Simulation summary

- D019 MoIr3: DFT-PBEsol volume of the unit cell 113.7 Å³, number of formula units Z 2
- UPTe (I4/mmm, #139): PET-OMat-S (machine-learned potential) unit-cell volume 279.2 Å³, number of atoms in the cell 12, volume per atom 23.27 Å³
- strontium selenite (SrSeO3) (P2_1/m, #11): rev-vdW-DF2 unit cell volume 153.6 Å³, number of atoms in the cell 10, volume per atom 15.36 Å³
- Bi3SbSe2STe3 (Cm, #8): PBE+D3(BJ) volume of the unit cell (Z = 2) 601.5 Å³
- Sc2TiAlN (P4/mmm, #123): DFT-r2SCAN unit-cell volume 79.72 Å³, number of atoms in the cell 5
- Pb2(HF2)(PF6)F2 (P-1): r2SCAN+rVV10 volume of the unit cell 178.6 Å³, number of formula units Z 1
- L10 PtMn: DFT-PBE unit cell volume (2 atoms) 29.44 Å³, volume per atom 14.72 Å³
- Na2NbBiO6 (R-3): DFT-PBEsol unit cell volume (hexagonal axes, Z = 3) 374.5 Å³
- BaZnOS (Cmcm): LAK cell volume 325.1 Å³, number of atoms in the cell 16
- CrRu3 (Pm-3m): vdW-DF-cx conventional cell volume 52.45 Å³, number of atoms in the cell 4, volume per atom 13.11 Å³
- silver orthoperiodate (Ag5IO6) (R-3c, #167): revTPSS conventional cell volume (hexagonal axes) 966.2 Å³, number of formula units Z 6
- B8 magnesia: r2SCAN+U conventional cell volume (Z = 2) 37.68 Å³, volume per atom 9.420 Å³
- Ag4In (P-6m2, #187): SevenNet-l3i5 (machine-learned potential) unit-cell volume (Z = 2) 192.7 Å³
- BiMnO3 (R3m): PET-OMat-S (machine-learned potential) cell volume V (hexagonal axes) 199.6 Å³, number of atoms in the cell 15, volume per atom 13.31 Å³
- ThBi2 (P4/nmm, #129): r2SCAN+rVV10 volume of the conventional unit cell 190.4 Å³, number of atoms in the cell 6
- α-cristobalite silicon dioxide: rigid-ion Morse (force field) unit cell volume (Z = 4) 159.3 Å³, volume per atom 13.27 Å³
- Ta3W5 (Im-3m): revTPSS unit-cell volume 260.6 Å³, number of formula units Z 2, volume per atom 16.29 Å³
- KAg2MnO3 (Pnma, #62): PBE+U volume of the unit cell 444.6 Å³, number of formula units Z 4
- disilicon dinitride oxide (Si2N2O) (Cc, #9): MACE-MPA-0 (machine-learned potential) cell volume 230.8 Å³, number of atoms in the cell 20
- AlNbCP (P3m1, #156): DFT-PBEsol unit cell volume 63.36 Å³, number of formula units Z 1
- BaPdS2O6 (C2/c): MACE-MPA-0 (machine-learned potential) cell volume (Z = 4) 706.3 Å³
- Li3H2F (Immm, #71): DFT-PBEsol cell volume (Z = 2) 96.39 Å³
- Cd2HgMg2S5 (R3m, #160): MACE-MPA-0 (machine-learned potential) volume of the unit cell (hexagonal axes, 30 atoms) 755.9 Å³, volume per atom 25.20 Å³
- Nb2Cr6Sn (Immm, #71): DFT-r2SCAN volume of the conventional unit cell (Z = 2) 248.2 Å³